DFT results

Q: What does r²SCAN give for FeNi3H (Pm-3m)?
A: The volume of the conventional unit cell is 45.70 Å³, the number of atoms in the cell is 5 and the volume per atom is 9.140 Å³.

Q: What does GGA-PBEsol give for Rb3LiAg2Sb2 (Pm)?
A: The volume of the conventional unit cell is 269.0 Å³, the number of formula units Z is 1 and the volume per atom is 33.63 Å³.

Task: estimate the r2SCAN+rVV10 result for chalcopyrite SnMgAs2 (I-42d).
Answer: volume of the conventional unit cell (Z = 4) 437.1 Å³

Q: What does r2SCAN+rVV10 give for ullmannite-type NiSbSe?
A: The volume of the conventional unit cell is 223.9 Å³, the number of atoms in the cell is 12 and the volume per atom is 18.66 Å³.

Q: What does r²SCAN give for CdAg2Zn (C2/m)?
A: The volume of the conventional unit cell is 137.6 Å³ and the number of atoms in the cell is 8.

Task: estimate the r²SCAN result for TaTiSb (I4/mmm).
Answer: volume of the conventional unit cell 233.3 Å³ and number of formula units Z 4

Q: What does GGA-PBEsol give for NiFeB2 (Pmc21)?
A: The volume of the conventional unit cell is 61.78 Å³ and the number of atoms in the cell is 8.

Q: What does LDA+SOC give for InNaRb2F6 (Fm-3m)?
A: The volume of the conventional unit cell (40 atoms) is 605.6 Å³ and the volume per atom is 15.14 Å³.

Task: estimate the PET-MAD-S 1.6 (machine-learned potential) result for HfBeSi (P63/mmc).
Answer: volume of the conventional unit cell 83.43 Å³ and number of atoms in the cell 6

Q: What does GGA-PBEsol give for IrAgCuIn (Pmmm)?
A: The volume of the conventional unit cell (4 atoms) is 61.44 Å³ and the volume per atom is 15.36 Å³.

Q: What does GGA-PBEsol give for HgZn2Te3 (P1)?
A: The volume of the conventional unit cell (Z = 2) is 321.0 Å³ and the volume per atom is 26.75 Å³.

Task: estimate the rev-vdW-DF2 result for Ti2OTeCl2 (Pmm2).
Answer: volume of the conventional unit cell (Z = 1) 123.1 Å³ and volume per atom 20.52 Å³

Q: What does r²SCAN give for Sn3SrS4 (Pm)?
A: The volume of the conventional unit cell (Z = 1) is 204.2 Å³ and the volume per atom is 25.52 Å³.

Q: What does r²SCAN give for ordered In3Se0.25S0.75 (R-3m)?
A: The volume of the conventional unit cell (hexagonal axes) is 1232 Å³ and the number of atoms in the cell is 48.

Task: estimate the r2SCAN+rVV10 result for ordered Si0.5Ge0.5 (Pmm2).
Answer: volume of the conventional unit cell 170.3 Å³ and number of atoms in the cell 8

Q: What does LDA give for RbCd4P3 (R-3m)?
A: The volume of the conventional unit cell (hexagonal axes) is 568.6 Å³ and the number of formula units Z is 3.

Task: estimate the GGA-PBEsol result for rock-salt PbTe (Fm-3m).
Answer: volume of the conventional unit cell (Z = 4) 267.3 Å³

Q: What does vdW-DF-cx give for Cu2La (P6/mmm)?
A: The volume of the conventional unit cell is 59.97 Å³ and the number of formula units Z is 1.

Task: estimate the HSE result for AlGaMn (Amm2) (remark: doubtful).
Answer: volume of the conventional unit cell 216.6 Å³, number of atoms in the cell 12 and volume per atom 18.05 Å³

Q: What does GGA-PBE give for TiPbO3 (Amm2)?
A: The volume of the conventional unit cell is 130.6 Å³ and the number of formula units Z is 2.

Q: What does revTPSS give for rock-salt SnSe (Fm-3m)?
A: The volume of the conventional unit cell is 214.8 Å³ and the number of formula units Z is 4.

Task: estimate the GGA-PBEsol result for Ti2W3Ta2 (R-3m).
Answer: volume of the conventional unit cell (hexagonal axes, 21 atoms) 338.9 Å³

Q: What does PET-MAD-S 1.6+D3(BJ) (machine-learned potential) give for ZrO2 (P42/nmc)?
A: The volume of the conventional unit cell is 67.14 Å³ and the number of atoms in the cell is 6.

Task: estimate the r²SCAN result for LuTh2SiC (Cmcm).
Answer: volume of the conventional unit cell 452.6 Å³, number of atoms in the cell 20 and volume per atom 22.63 Å³

Task: estimate the GGA-PBE result for AgCuMg2 (P4/mmm).
Answer: volume of the conventional unit cell (4 atoms) 68.50 Å³

Task: estimate the PET-MAD-S 1.6 (machine-learned potential) result for GaYN2 (P-4m2).
Answer: volume of the conventional unit cell 58.24 Å³ and number of atoms in the cell 4

Q: What does PET-MAD-S 1.6 (machine-learned potential) give for CdMg2CaSe4 (I4/mmm)?
A: The volume of the conventional unit cell is 363.6 Å³ and the number of atoms in the cell is 16.

Q: What does HSE give for GaAg2BTe4 (I-4)?
A: The volume of the conventional unit cell (Z = 2) is 439.7 Å³.

Task: estimate the HSE result for PbHgSe2 (P-4m2).
Answer: volume of the conventional unit cell (Z = 1) 138.4 Å³ and volume per atom 34.59 Å³

Task: estimate the r2SCAN+rVV10 result for SnNbB (Cmcm).
Answer: volume of the conventional unit cell (12 atoms) 191.4 Å³

Q: What does N12 give for SrCaSc2As2O2 (Pm)?
A: The volume of the conventional unit cell (8 atoms) is 168.3 Å³ and the volume per atom is 21.04 Å³.

Q: What does r²SCAN give for Ga8Rh3La3 (Immm)?
A: The volume of the conventional unit cell (28 atoms) is 539.6 Å³.